Computed values

Th3PN3 (R-3)
functional: DFT (r2SCAN)
principal EFG component Vzz at the N site: 0.95 ×10²¹ V/m²
η of the EFG at N: 0.67
size of the N NMR quadrupolar coupling CQ: 0.468 MHz
maximum nitrogen nuclear quadrupole resonance (NQR) frequency: 0.430 MHz

Ti₁₁Co₄In₉ intermetallic (Cmmm, orthorhombic)
functional: DFT (r2SCAN)
principal EFG component Vzz at the Co site: 2.83 ×10²¹ V/m²
η of the EFG at Co: 0.39
size of the Co NMR quadrupolar coupling CQ: 28.8 MHz
maximum cobalt nuclear quadrupole resonance (NQR) frequency: 6.07 MHz

ScZr₃Al₂ intermetallic (Pnma, orthorhombic)
functional: DFT (r2SCAN)
principal EFG component Vzz at the Sc site: -1.50 ×10²¹ V/m²
η of the EFG at Sc: 0.82
size of the Sc NMR quadrupolar coupling CQ: 7.96 MHz
maximum scandium nuclear quadrupole resonance (NQR) frequency: 1.58 MHz

potassium silver tin fluoride (KAg₂SnF₈) (P2/m, monoclinic)
functional: DFT (r2SCAN)
principal EFG component Vzz at the K site: 2.09 ×10²¹ V/m²
η of the EFG at K: 0.80
size of the K NMR quadrupolar coupling CQ: 3.04 MHz
maximum potassium nuclear quadrupole resonance (NQR) frequency: 1.68 MHz
principal EFG component Vzz at the Ag site: 8.65 ×10²¹ V/m²
η of the EFG at Ag: 0.72